Calculated properties

1. Ir₂CuBe₃ [P3̄m1], nonmagnetic calculation: r2SCAN volume 10 Å³/atom